DFT results

We ran r2SCAN on the (110) surface plane of YSc₃O₆ (space group Ia-3) (terminated by O over ScO, O and 2 Y, from the bulk band edges) and found that its conduction band minimum below the vacuum level is 1.03 eV. We ran r2SCAN on the (11-2) surface plane of Cu₃GaAl₂Se₆ (space group C2) (terminated by 3 Se over Ga₂Al, 3 Se and 3 Al, from the bulk band edges) and found that its conduction band minimum below the vacuum level is 4.16 eV. When the (110) surface plane of strontium sulfide (space group Pm-3m) (terminated by SrS over SrS, from the bulk band edges) is calculated with HSE06, the conduction band minimum below the vacuum level is 1.68 eV. When the (101) surface plane of Be₂SnSiP₄ (space group I-4) (terminated by Be over P and Sn, from the bulk band edges) is calculated with HSE06, the conduction band minimum below the vacuum level is 3.95 eV. When the (110) surface plane of MgZnPtO₄ (space group Imma) (terminated by half a plane of Zn over 2 O, from the bulk band edges) is calculated with r2SCAN, the conduction band minimum below the vacuum level is 4.12 eV. We ran HSE06 on the (101) surface plane of Rb₃Mn₂Cl₇ (space group I4/mmm) (terminated by half a plane of Cl over MnCl, Cl and Rb, from the bulk band edges) and found that its conduction band minimum below the vacuum level is 1.70 eV. We ran PBEsol on the (11-20) surface plane of In₄P₃As (space group R3m) (t_film = 6.3 Å) and found that its conduction band minimum below the vacuum level is 4.64 eV. When the (110) surface plane of palladium diphosphide (space group C2/c) (terminated by P over P and Pd, from the bulk band edges) is calculated with HSE06, the conduction band minimum below the vacuum level is 4.62 eV.